- cubic Laves phase LuCo$_{2}$ [Fd$\bar{3}$m]: DFT-PBEsol full-QHA α$_{V}$/3 at 300 K (PBEsol) 11.9 ×10⁻⁶ K⁻¹, fraction of the positive contribution to thermal expansion canceled by modes with negative Grüneisen parameters at 300 K (PBEsol) 0.00 %